Computed values

HfTiPd4Zn2 (space group P4/mmm) was studied in r2SCAN, where its convex hull distance ΔE_hull equals 29 meV atom⁻¹, its cohesive energy (E_coh) equals 4.44 eV atom⁻¹, its total DOS at the Fermi energy equals 0.59 per eV per atom, its band-structure Sommerfeld coefficient γ_band equals 11.12 mJ/(mol K²), its theoretical density equals 10.58 g/cm3 and its ΔHf (incl. SOC) equals -0.639 eV atom⁻¹.
Within r2SCAN, monoclinic CaY2Ni4In2 (space group #12) is found to have a convex hull distance ΔE_hull of 97 meV atom⁻¹, a cohesive energy (E_coh) of 4.12 eV atom⁻¹, a total DOS at the Fermi energy of 0.61 per eV per atom, a band-structure Sommerfeld coefficient γ_band of 12.87 mJ/(mol K²) and a theoretical density of 6.37 g/cm3.
Within r2SCAN, orthorhombic Ca2Rh3P3 (space group #59) is found to have a convex hull distance ΔE_hull of 10 meV atom⁻¹, a cohesive energy (E_coh) of 4.96 eV atom⁻¹, a total DOS at the Fermi energy of 0.30 per eV per atom, a band-structure Sommerfeld coefficient γ_band of 5.60 mJ/(mol K²) and a theoretical density of 5.98 g/cm3.
Within r2SCAN, monoclinic MnRhS4 (space group #14) is found to have a convex hull distance ΔE_hull of 102 meV atom⁻¹, a cohesive energy (E_coh) of 4.00 eV atom⁻¹, a total DOS at the Fermi energy of 0.015 per eV per atom, a band-structure Sommerfeld coefficient γ_band of 0.24 mJ/(mol K²) and a theoretical density of 5.57 g/cm3.
trigonal Pa2PuO6 (space group #164) was studied in r2SCAN, where its convex hull distance ΔE_hull equals 3 meV atom⁻¹, its cohesive energy (E_coh) equals 7.54 eV atom⁻¹, its total DOS at the Fermi energy equals 0.39 per eV per atom, its band-structure Sommerfeld coefficient γ_band equals 8.28 mJ/(mol K²), its theoretical density equals 10.88 g/cm3 and its ΔHf (incl. SOC) equals -3.874 eV atom⁻¹.
trigonal Ti3CrIn2C2 (space group #156) was studied in r2SCAN, where its convex hull distance ΔE_hull equals 70 meV atom⁻¹, its cohesive energy (E_coh) equals 5.29 eV atom⁻¹, its total DOS at the Fermi energy equals 0.29 per eV per atom, its band-structure Sommerfeld coefficient γ_band equals 5.44 mJ/(mol K²) and its theoretical density equals 6.37 g/cm3.
Within r²SCAN+U, rhombohedral Li2FeOsO6 (space group #146) is found to have a convex hull distance ΔE_hull of 27 meV atom⁻¹, a total DOS at the Fermi energy of 0.18 per eV per atom, a band-structure Sommerfeld coefficient γ_band of 4.3 mJ/(mol K²), a theoretical density of 6.08 g/cm3 and a ΔHf (incl. SOC) of -1.649 eV atom⁻¹.
Within r2SCAN, tetragonal Nb3Ru4Al (space group #123) is found to have a convex hull distance ΔE_hull of 87 meV atom⁻¹, a cohesive energy (E_coh) of 6.45 eV atom⁻¹, a total DOS at the Fermi energy of 0.51 per eV per atom, a band-structure Sommerfeld coefficient γ_band of 9.60 mJ/(mol K²) and a theoretical density of 9.67 g/cm3.
tetragonal MoZn2Al (space group #123) was studied in r2SCAN, where its convex hull distance ΔE_hull equals 75 meV atom⁻¹, its cohesive energy (E_coh) equals 3.16 eV atom⁻¹, its total DOS at the Fermi energy equals 0.49 per eV per atom, its band-structure Sommerfeld coefficient γ_band equals 4.60 mJ/(mol K²) and its theoretical density equals 7.39 g/cm3.
MgTl2Pb (space group P4/nmm) was studied in r2SCAN, where its convex hull distance ΔE_hull equals 28 meV atom⁻¹, its cohesive energy (E_coh) equals 2.22 eV atom⁻¹, its total DOS at the Fermi energy equals 0.27 per eV per atom, its band-structure Sommerfeld coefficient γ_band equals 2.52 mJ/(mol K²), its theoretical density equals 9.43 g/cm3 and its ΔHf (incl. SOC) equals -0.045 eV atom⁻¹.
monoclinic SnMoO2 (space group #12) was studied in r²SCAN+rVV10, where its convex hull distance ΔE_hull equals 242 meV atom⁻¹, its cohesive energy (E_coh) equals 5.17 eV atom⁻¹, its total DOS at the Fermi energy equals 0.15 per eV per atom, its band-structure Sommerfeld coefficient γ_band equals 1.44 mJ/(mol K²), its theoretical density equals 7.09 g/cm3 and its ΔHf (incl. SOC) equals -1.371 eV atom⁻¹.
orthorhombic Sr3Al2Sn2 (space group #71) was studied in r2SCAN, where its convex hull distance ΔE_hull equals 0.0 meV atom⁻¹, its cohesive energy (E_coh) equals 3.34 eV atom⁻¹, its total DOS at the Fermi energy equals 0.28 per eV per atom, its band-structure Sommerfeld coefficient γ_band equals 4.62 mJ/(mol K²), its theoretical density equals 4.12 g/cm3 and its ΔHf (incl. SOC) equals -0.618 eV atom⁻¹.
Within r2SCAN, tetragonal Ba2Pd3AgGe4 (space group #115) is found to have a convex hull distance ΔE_hull of 68 meV atom⁻¹, a cohesive energy (E_coh) of 4.04 eV atom⁻¹, a total DOS at the Fermi energy of 0.52 per eV per atom, a band-structure Sommerfeld coefficient γ_band of 12.2 mJ/(mol K²) and a theoretical density of 7.66 g/cm3.
monoclinic PuFe2Si2 (space group #12) was studied in r2SCAN, where its convex hull distance ΔE_hull equals 0.0 meV atom⁻¹, its cohesive energy (E_coh) equals 4.82 eV atom⁻¹, its total DOS at the Fermi energy equals 0.82 per eV per atom, its band-structure Sommerfeld coefficient γ_band equals 9.60 mJ/(mol K²), its theoretical density equals 8.68 g/cm3 and its ΔHf (incl. SOC) equals -0.444 eV atom⁻¹.
LaIr2Zn9 (space group I41/amd) was studied in r2SCAN, where its convex hull distance ΔE_hull equals 0.0 meV atom⁻¹, its cohesive energy (E_coh) equals 2.98 eV atom⁻¹, its total DOS at the Fermi energy equals 0.41 per eV per atom, its band-structure Sommerfeld coefficient γ_band equals 11.6 mJ/(mol K²), its theoretical density equals 9.68 g/cm3 and its ΔHf (incl. SOC) equals -0.354 eV atom⁻¹.
Within r2SCAN, orthorhombic SrPt2Ga4 (space group #62) is found to have a convex hull distance ΔE_hull of 50 meV atom⁻¹, a cohesive energy (E_coh) of 4.23 eV atom⁻¹, a total DOS at the Fermi energy of 0.37 per eV per atom, a band-structure Sommerfeld coefficient γ_band of 6.16 mJ/(mol K²), a theoretical density of 9.82 g/cm3 and a ΔHf (incl. SOC) of -0.716 eV atom⁻¹.
Within r2SCAN, trigonal ordered Ba0.5Ca0.5PtZn (space group #164) is found to have a convex hull distance ΔE_hull of 22 meV atom⁻¹, a cohesive energy (E_coh) of 3.85 eV atom⁻¹, a total DOS at the Fermi energy of 0.35 per eV per atom, a band-structure Sommerfeld coefficient γ_band of 2.46 mJ/(mol K²), a theoretical density of 8.36 g/cm3 and a ΔHf (incl. SOC) of -0.743 eV atom⁻¹.
rhombohedral Mg6Ga12Sn (space group #148) was studied in r2SCAN, where its convex hull distance ΔE_hull equals 132 meV atom⁻¹, its cohesive energy (E_coh) equals 2.52 eV atom⁻¹, its total DOS at the Fermi energy equals 0.37 per eV per atom, its band-structure Sommerfeld coefficient γ_band equals 16.5 mJ/(mol K²), its theoretical density equals 4.87 g/cm3 and its ΔHf (incl. SOC) equals -0.014 eV atom⁻¹.
rhombohedral Mn3CrTe8 (space group #166) was studied in r²SCAN+rVV10, where its convex hull distance ΔE_hull equals 9 meV atom⁻¹, its cohesive energy (E_coh) equals 3.25 eV atom⁻¹, its total DOS at the Fermi energy equals 0.34 per eV per atom, its band-structure Sommerfeld coefficient γ_band equals 9.6 mJ/(mol K²), its theoretical density equals 6.34 g/cm3 and its ΔHf (incl. SOC) equals -0.403 eV atom⁻¹.
cubic SrNi4In (space group #216) was studied in r2SCAN, where its convex hull distance ΔE_hull equals 167 meV atom⁻¹, its cohesive energy (E_coh) equals 3.82 eV atom⁻¹, its total DOS at the Fermi energy equals 0.51 per eV per atom, its band-structure Sommerfeld coefficient γ_band equals 7.20 mJ/(mol K²) and its theoretical density equals 8.02 g/cm3.
Within r2SCAN, orthorhombic Ta6NbW (space group #65) is found to have a convex hull distance ΔE_hull of 20 meV atom⁻¹, a cohesive energy (E_coh) of 7.78 eV atom⁻¹, a total DOS at the Fermi energy of 1.15 per eV per atom, a band-structure Sommerfeld coefficient γ_band of 21.76 mJ/(mol K²), a theoretical density of 15.96 g/cm3 and a ΔHf (incl. SOC) of -0.016 eV atom⁻¹.
Within r2SCAN, Zr3Fe2Co (space group Cmmm) is found to have a convex hull distance ΔE_hull of 78 meV atom⁻¹, a cohesive energy (E_coh) of 5.32 eV atom⁻¹, a total DOS at the Fermi energy of 0.65 per eV per atom, a band-structure Sommerfeld coefficient γ_band of 9.12 mJ/(mol K²) and a theoretical density of 7.50 g/cm3.
orthorhombic Y2Pt3In5 (space group #36) was studied in r2SCAN, where its convex hull distance ΔE_hull equals 17 meV atom⁻¹, its cohesive energy (E_coh) equals 4.59 eV atom⁻¹, its total DOS at the Fermi energy equals 0.49 per eV per atom, its band-structure Sommerfeld coefficient γ_band equals 11.6 mJ/(mol K²), its theoretical density equals 10.32 g/cm3 and its ΔHf (incl. SOC) equals -0.846 eV atom⁻¹.
Within r²SCAN+U, orthorhombic Ce4SiBr6 (space group #55) is found to have a convex hull distance ΔE_hull of 0.0 meV atom⁻¹, a total DOS at the Fermi energy of 0.31 per eV per atom, a band-structure Sommerfeld coefficient γ_band of 7.9 mJ/(mol K²) and a theoretical density of 4.08 g/cm3.